DFT results

C1 Mo4 N2 Si1 (No. 25)
functional: optB88-vdW
conventional cell volume: 92.46 Å³
number of atoms in the cell: 8
volume per atom: 11.56 Å³

LuLaFe4 (F-43m)
functional: DFT-PBEsol
unit cell volume (Z = 4): 371.7 Å³

Cl3 Fe1 O1 Zn1 (No. 25)
functional: r2SCAN+U+rVV10
conventional cell volume (12 atoms): 238.8 Å³

CsSnBi intermetallic (No. 44)
functional: r2SCAN+rVV10
volume of the conventional unit cell (12 atoms): 596.5 Å³

Mo3Al2C (P4132)
functional: PET-MAD-S 1.6 (machine-learned potential)
volume of the conventional unit cell (Z = 4): 320.3 Å³

Zr5GaAl3 intermetallic (No. 193)
functional: DFT-r2SCAN
volume of the conventional unit cell (18 atoms): 358.4 Å³

SrLaFeVO6 (P1)
functional: r2SCAN+U
conventional cell volume (Z = 3): 355.8 Å³
volume per atom: 11.86 Å³

LiIrSn4 intermetallic (No. 140)
functional: DFT-r2SCAN
unit cell volume: 499.7 Å³
number of formula units Z: 4

TiTa2W5 intermetallic (No. 139)
functional: EAM (force field)
conventional cell volume: 263.6 Å³
number of formula units Z: 2

In2BiO2 (indium bismuth oxide) (No. 69)
functional: DFT-PBEsol
unit cell volume (20 atoms): 375.0 Å³

LuTaO4 (Cmmm)
functional: MACE-MPA-0 (machine-learned potential)
unit cell volume (12 atoms): 155.4 Å³

C12H14Cl4N2O2U (No. 2)
functional: r2SCAN+rVV10
unit-cell volume: 416.5 Å³
number of formula units Z: 1

BaCu2S2 (Pnma)
functional: DFT-r2SCAN
volume of the conventional unit cell: 385.2 Å³
number of atoms in the cell: 20

hafnium(IV) nitride (No. 227)
functional: SCAN
unit-cell volume (56 atoms): 724.6 Å³

CrAg3 intermetallic (No. 139)
functional: DFT-PBEsol
conventional cell volume (Z = 2): 130.2 Å³
volume per atom: 16.27 Å³

ZrTi6Sn3Si (zirconium titanium tin silicide) (No. 160)
functional: OFR2
volume of the conventional unit cell (hexagonal axes): 596.8 Å³
number of atoms in the cell: 33

ScPt2 intermetallic (No. 139)
functional: PET-OMat-S (machine-learned potential)
unit cell volume: 103.7 Å³
number of atoms in the cell: 6

lithium manganese phosphate (No. 62)
functional: DFT-PBEsol
remark: not the ground state
unit-cell volume (Z = 4): 298.0 Å³
volume per atom: 10.64 Å³

Zr6AgZn (Pm-3)
functional: DFT-r2SCAN
unit cell volume: 168.0 Å³
number of atoms in the cell: 8

TaNbW2S8 (tantalum niobium tungsten sulfide) (No. 65)
functional: PET-OMat-S (machine-learned potential)
cell volume: 471.6 Å³
number of atoms in the cell: 24
volume per atom: 19.65 Å³

AgNiFeSnO5 (Pca21)
functional: r2SCAN+U
unit cell volume (Z = 4): 438.8 Å³

AgGa7 intermetallic (No. 225)
functional: DFT-r2SCAN
unit-cell volume (32 atoms): 562.6 Å³
volume per atom: 17.58 Å³

ZrHf2Ru intermetallic (No. 99)
functional: optPBE-vdW
unit cell volume (4 atoms): 79.61 Å³
volume per atom: 19.90 Å³

MgZnO2 (Cm)
functional: WC
volume of the unit cell: 287.5 Å³
number of atoms in the cell: 24